GW (G₀W₀@r²SCAN) predicts that Ag2CdGeTe4 (I-4) has a quasiparticle weight at valence top of 0.72 and a quasiparticle weight at conduction bottom of 0.74.

HSE06 predicts that orthorhombic cesium lead iodide dibromide (#36) has a formation energy of -1.4 eV/atom.